ZrCuSn in Pnma | r2SCAN | Zr 4d PDOS at EF (states/eV/Zr atom): 0.86 | Cu 3d PDOS at EF (states/eV/Cu atom): 0.082 | Sn 5s PDOS at EF (states/eV/Sn atom): 0.006 | Sn 5p PDOS at EF (states/eV/Sn atom): 0.10
hexagonal ErSi2, (10-11) surface plane, terminated by Si over Er | r2SCAN | isotropic part of the surface stress tensor (positive for tension): 2.9 N/m
SrCu6Sb2 in P4/mmm, tetragonal | r2SCAN | intensity reflection coefficient at 450 nm: 41 % | intensity reflection coefficient at 550 nm: 52 % | intensity reflection coefficient at 633 nm: 52 % | intensity reflection coefficient at 650 nm: 52 %
Li4PdCrO6 in C2, monoclinic | r2SCAN shifted to the HSE06 gap | principal refractive index at 589 nm (axis nearly normal to the ab plane): 2.25 | refractive index at 589 nm for light polarized along b: 2.53 | RI at 589 nm (vibration direction 5° from a): 2.73